DFT results

| formula | symmetry | functional | remark | result |
|---|---|---|---|---|
| monoclinic Ga$_6$In$_2$Se$_7$S | Cm, monoclinic | rVV10 | - | unit cell volume (32 atoms) 851.5 Å³ |
| VMn2Al | Fm-3m | SCAN+rVV10 | doubtful | unit cell volume 216.3 Å³; number of atoms in the cell 16 |
| tetragonal AlBN$_2$ | P-4m2, tetragonal | SCAN | - | unit cell volume (Z = 2) 63.87 Å³ |
| orthorhombic TiSiC$_2$ | Pmm2, orthorhombic | PBEsol | - | unit cell volume 44.33 Å³; number of formula units Z 1; volume per atom 11.08 Å³ |
| Li2MgBi | F-43m | r2SCAN | - | unit cell volume 355.5 Å³; number of atoms in the cell 16 |
| BaPd(IO3)4 | P1 | revPBE+D3 | - | unit cell volume (18 atoms) 301.3 Å³ |
| orthorhombic Cu$_5$Ni$_5$Sr$_2$ | Pmmm, orthorhombic | r2SCAN | - | unit cell volume (12 atoms) 176.6 Å³ |
| rock-salt SrO | Fm-3m | PBE | - | unit cell volume 140.2 Å³; number of formula units Z 4 |